{"compound": "C4H2Cl2N4O2", "space_group": "C2/c", "method": "r²SCAN+rVV10 with HSE06 band edges", "remark": "Its two limits cross in one growth, so at every Fermi level some native defect's formation energy is below zero, and by these energies the crystal would disorder or decompose in that growth", "p-type pinning level above the valence band edge [eV]": 2.45, "n-type pinning energy below the conduction band minimum [eV]": 3.09}
{"compound": "Ba3Pt2Ag2Zn4", "space_group": "P-3m1", "method": "r²SCAN", "⟨q_Bader⟩(Ba) [e]": 1.26, "⟨q_Bader⟩(Pt) [e]": -1.37, "⟨q_Bader⟩(Ag) [e]": -0.63, "⟨q_Bader⟩(Zn) [e]": 0.05}
{"compound": "MgInAlTe4", "space_group": "I-4", "system": "N on Te's site", "method": "r²SCAN+rVV10 with HSE06 band edges", "remark": "further charges may be stable", "zero-phonon line energy E_ZPL for capture of an electron by the defect with charge 0 [eV]": 1.77, "Franck–Condon shift for electron capture at charge 0 [eV]": 0.26, "mean phonon energy E_ph for capture of an electron by the 0 charge state [meV]": 39, "HR factor S, lower limit (e⁻ capture, charge state 0)": 6.8, "classical nonradiative multiphonon (NMP) barrier for electron capture in charge state 0 [eV]": 2.15, "PL band maximum ħω_max for radiative capture of a CBM electron in charge state 0 [eV]": 1.51}
{"compound": "WRu6Al5", "space_group": "Cmmm", "system": "(010) surface, ending in Ru2Al2 over WRu2Al", "method": "r²SCAN", "work function Φ [eV]": 4.70}